Simulation summary

According to r²SCAN, CaLa<sub>12</sub>Ni<sub>6</sub> (Im-3) has a calcium electric field gradient (V<sub>zz</sub>) of 0.00 ×10²¹ V/m², a lanthanum electric field gradient (V<sub>zz</sub>) of -7.73 ×10²¹ V/m², a quadrupole asymmetry parameter for lanthanum of 0.38, a magnitude of C<sub>Q</sub>(La) of 38.5 MHz, a highest pure quadrupole resonance frequency of lanthanum of 8.13 MHz and a nickel electric field gradient (V<sub>zz</sub>) of 6.76 ×10²¹ V/m².
At the r2SCAN+rVV10 level, CsAg<sub>2</sub>AtCl<sub>2</sub> (P2<sub>1</sub>/m) shows a cesium electric field gradient (V<sub>zz</sub>) of 3.53 ×10²¹ V/m², a quadrupole asymmetry parameter for cesium of 0.47, a magnitude of C<sub>Q</sub>(Cs) of 0.293 MHz, a highest pure quadrupole resonance frequency of cesium of 0.061 MHz, a silver electric field gradient (V<sub>zz</sub>) of 3.06 ×10²¹ V/m² and a quadrupole asymmetry parameter for silver of 0.23.
According to r2SCAN+rVV10, CsRbK<sub>2</sub>OI<sub>2</sub> (I4mm) has an oxygen electric field gradient (V<sub>zz</sub>) of -1.48 ×10²¹ V/m², a quadrupole asymmetry parameter for oxygen of 0.00, a magnitude of C<sub>Q</sub>(O) of 0.915 MHz and a highest pure quadrupole resonance frequency of oxygen of 0.274 MHz.
According to r2SCAN+U+rVV10, diaboleite (Pb2Cu(OH)4Cl2) has a lead electric field gradient (V<sub>zz</sub>) of -11.3 ×10²¹ V/m², a quadrupole asymmetry parameter for lead of 0.39, a copper electric field gradient (V<sub>zz</sub>) of -15.8 ×10²¹ V/m², a quadrupole asymmetry parameter for copper of 0.00, a magnitude of C<sub>Q</sub>(Cu) of 84.2 MHz and a highest pure quadrupole resonance frequency of copper of 42.1 MHz.
At the r²SCAN level, LiAcAgGe2 (I-4m2) shows a lithium electric field gradient (V<sub>zz</sub>) of -0.07 ×10²¹ V/m², a quadrupole asymmetry parameter for lithium of 0.00, a magnitude of C<sub>Q</sub>(Li) of 0.066 MHz, a highest pure quadrupole resonance frequency of lithium of 0.033 MHz, an actinium electric field gradient (V<sub>zz</sub>) of 13.7 ×10²¹ V/m² and a quadrupole asymmetry parameter for actinium of 0.00.
According to r2SCAN+rVV10, KAg<sub>2</sub>Br<sub>4</sub> (C2/c) has a potassium electric field gradient (V<sub>zz</sub>) of -0.82 ×10²¹ V/m², a quadrupole asymmetry parameter for potassium of 0.90, a magnitude of C<sub>Q</sub>(K) of 1.20 MHz and a highest pure quadrupole resonance frequency of potassium of 0.675 MHz.
At the r2SCAN+rVV10 level, Ba<sub>2</sub>Pd<sub>2</sub>Al (R-3m) shows a palladium electric field gradient (V<sub>zz</sub>) of 6.20 ×10²¹ V/m², a quadrupole asymmetry parameter for palladium of 0.00, a magnitude of C<sub>Q</sub>(Pd) of 98.9 MHz, a highest pure quadrupole resonance frequency of palladium of 29.7 MHz and an aluminum electric field gradient (V<sub>zz</sub>) of 2.66 ×10²¹ V/m².
According to r²SCAN, RbVO(SO<sub>4</sub>)<sub>2</sub> (P2<sub>1</sub>2<sub>1</sub>2<sub>1</sub>) has a rubidium electric field gradient (V<sub>zz</sub>) of 3.80 ×10²¹ V/m², a quadrupole asymmetry parameter for rubidium of 0.42, a magnitude of C<sub>Q</sub>(Rb) of 12.3 MHz, a highest pure quadrupole resonance frequency of rubidium of 6.31 MHz, a vanadium electric field gradient (V<sub>zz</sub>) of -2.78 ×10²¹ V/m² and a quadrupole asymmetry parameter for vanadium of 0.94.
At the r²SCAN level, CaZn (Cmcm) shows a calcium electric field gradient (V<sub>zz</sub>) of 0.57 ×10²¹ V/m², a quadrupole asymmetry parameter for calcium of 0.76, a magnitude of C<sub>Q</sub>(Ca) of 0.559 MHz, a highest pure quadrupole resonance frequency of calcium of 0.112 MHz, a zinc electric field gradient (V<sub>zz</sub>) of 3.85 ×10²¹ V/m² and a quadrupole asymmetry parameter for zinc of 0.72.
According to r²SCAN, Ba2Zn3Sn4Ge (P-4m2) has a barium electric field gradient (V<sub>zz</sub>) of -1.33 ×10²¹ V/m², a quadrupole asymmetry parameter for barium of 0.72, a magnitude of C<sub>Q</sub>(Ba) of 7.62 MHz, a highest pure quadrupole resonance frequency of barium of 4.12 MHz, a germanium electric field gradient (V<sub>zz</sub>) of -9.54 ×10²¹ V/m² and a quadrupole asymmetry parameter for germanium of 0.00.
According to r2SCAN+U, Na<sub>2</sub>NiVF<sub>7</sub> (Imma) has a nickel electric field gradient (V<sub>zz</sub>) of -2.81 ×10²¹ V/m², a quadrupole asymmetry parameter for nickel of 0.01, a magnitude of C<sub>Q</sub>(Ni) of 11.0 MHz, a highest pure quadrupole resonance frequency of nickel of 5.51 MHz, a vanadium electric field gradient (V<sub>zz</sub>) of 8.23 ×10²¹ V/m² and a quadrupole asymmetry parameter for vanadium of 0.71.
At the r2SCAN+U level, LaCuMgFeO<sub>6</sub> (Pc) shows an iron electric field gradient (V<sub>zz</sub>) of -5.30 ×10²¹ V/m² and a quadrupole asymmetry parameter for iron of 0.09.